Computed values

RaMnS2 in Cmcm / HSE06 / calculated band gap: 2.97 eV
Cu3Cr3Te8 in R-3m / HSE06 / calculated band gap: 0.00 eV